orthorhombic CaGa₂S₄ (space group No. 70), lanthanum replacing calcium, site at 0.12 0.12 0.12, multiplicity 8, Wyckoff letter a | r²SCAN with HSE06 band edges (remark: further charges may be stable) | unpaired electrons (charge +1): 0.00 | unpaired electrons (charge 0): 1
monoclinic Sr₈Ni₃N₈ (space group No. 12) | r²SCAN | electrons per atom (filled shells, Ni 3d): 8.3 | band centre from the valence band top (filled shells, Ni 3d): -3.20 eV | electrons per atom (filled shells, N 2p): 4.6 | band centre from the valence band top (filled shells, N 2p): -2.41 eV